We ran r2SCAN shifted to the HSE06 gap on Cd2PaNpO8 in Cmmm and found that its long-wavelength refractive index is 2.16, its high-frequency dielectric constant ε∞ is 4.67, its 589 nm refractive index is 2.25, its Δn(λ → ∞) is 0.247, its double refraction for 589 nm light is 0.284 and its optical absorption edge at 1 μm⁻¹ (direct transitions only) is 3.25 eV.
We ran r2SCAN+U and HSE06 on PtNiO3 in R-3 and found that its highest polar LO phonon frequency is 670 cm^-1.
When Ti3Ag3Pt2 in R-3m (1 + 1 superlattice) is calculated with PBEsol+DMFT, the calculated Eg is 0.0 eV.
We ran r2SCAN on Pd6NiMg in P4/mmm and found that its average atomic basin volume of magnesium from Bader analysis is 5.3 Å^3, its average atomic basin volume of nickel from Bader analysis is 11.2 Å^3 and its average atomic basin volume of palladium from Bader analysis is 16.7 Å^3.
When Pd4Sc4Y3 in Immm is calculated with r2SCAN, the nearest-neighbour bond length d(Sc–Pd) is 2.68 Å and the nearest-neighbour bond length d(Y–Pd) is 3.08 Å.
We ran r2SCAN on ordered Ge1.5Si1.5N4 in R3 (uniaxially strained by -1.5% along [0001]) and found that its average electron effective mass is 0.38 mₑ.
When the (110) surface of Tm2Au2In in P4/mbm (ending in half a plane of In over Tm) is calculated with r2SCAN, the In surface-atom displacement along the outward normal, referenced to the slab center is -0.14 Å.
When Si (001) contacted by GdSi, with Ti segregation is calculated with r2SCAN with HSE06 band edges (remark: this method failed its lab check; 4f levels left out), the n-type Schottky barrier is 0.35 eV and the p-type Schottky barrier is 0.77 eV.
When Bi2Mg2Sr in C2/m is calculated with r2SCAN+rVV10, the main component Vzz of the EFG tensor at Sr is 4.53 ×10²¹ V/m², the asymmetry parameter of the electric field gradient at Sr is 0.72, the absolute value of eQV_zz/h at the strontium nucleus is 33.4 MHz, the position of the highest-frequency peak in the strontium NQR spectrum is 5.33 MHz, the main component Vzz of the EFG tensor at Mg is -0.38 ×10²¹ V/m² and the asymmetry parameter of the electric field gradient at Mg is 0.23.
We ran r2SCAN + spin-orbit coupling on C24H26N4O6S2 in P-1 and found that its SOC-induced valence-band spin splitting is 0.00 meV, its spin-splitting coefficient αVB is 0.00 eV Å, its conduction-band spin splitting is 0.00 meV and its coefficient α of the linear-in-k spin splitting in the conduction band is 0.00 eV Å.
When a hydrogen vacancy in C10H12La2O16 in P2_1/c (atomic position 4e: 0.3, 0.72, 0.01) is calculated with r2SCAN+rVV10 with HSE06 band edges, the ZPL (h⁺ capture at q = -1) is 3.70 eV, the average vibrational quantum for hole capture by a center of charge -1 is 138 meV, the emission maximum assuming radiative hole capture by a center of charge -1 is 2.51 eV and the emission bandwidth at 300 K for hole capture by a center of charge -1 is 0.96 eV.
We ran r2SCAN on Zr2RuPdSb2 in I-42d and found that its elastic tensor component C11 is 218 GPa, its elastic tensor component C12 is 100 GPa, its elastic tensor component C13 is 101 GPa, its elastic tensor component C33 is 223 GPa, its elastic tensor component C44 is 67.3 GPa and its elastic tensor component C66 is 65.4 GPa.